Simulation summary

According to HSE06, La2InTe (space group Cmcm) has a unit cell volume of 535.7 Å³ and a number of formula units Z of 4.
According to PBE, RbGd2AuO5 (space group P4/mbm) has a unit cell volume (18 atoms) of 269.8 Å³.
At the PBEsol level, Cr2FeN (space group P6_3/mmc) shows a unit cell volume (Z = 2) of 75.38 Å³.
At the PBEsol level, W shows a unit cell volume of 31.41 Å³ and a number of atoms in the cell of 2.
According to SOGGA, PtCo5Al6 (space group Cmmm) has a unit cell volume (24 atoms) of 281.9 Å³ and a volume per atom of 11.74 Å³.
According to r²SCANh, Y8AgIn7O24 (space group P-1) has a unit cell volume (Z = 1) of 516.0 Å³.
According to vdW-DF, LiMoCl6 (space group R-3) has a unit cell volume (hexagonal axes, 24 atoms) of 565.2 Å³ and a volume per atom of 23.55 Å³.
At the MACE-MPA-0 (machine-learned potential) level, cubic antiperovskite Ca3GeO (space group Pm-3m) shows a unit cell volume of 109.3 Å³ and a number of atoms in the cell of 5.